Calculated properties

crystal & space group & functional & result \\
\hline
As1 Ba2 Bi2 Sc2 & I4/mmm, No. 139 & r2SCAN+rVV10 & mean Bader basin volume (Ba) 32.8 Å³; mean Bader basin volume (Sc) 13.1 Å³; mean Bader basin volume (Bi) 54.5 Å³; mean Bader basin volume (As) 30.6 Å³ \\
BaCa3S4 & P4/mmm & r2SCAN+rVV10 & formation energy -2.38 eV per atom \\
Al2 La1 Pd4 Zr1 & P$\bar{6}$m2, No. 187 & r2SCAN & formation energy -0.85 eV per atom \\
Al2BiSb & I-42d & r2SCAN+rVV10 & gap slope with pressure 145 meV/GPa; theoretical gap slope with log volume -7.51 eV; theoretical least direct gap slope with log volume -7.64 eV; hydrostatic bulk modulus 51.9 GPa \\